1. Sn2WMoTe8 (P3m1): r2SCAN+rVV10 unit cell volume 339.4 Å³, number of atoms in the cell 12, volume per atom 28.28 Å³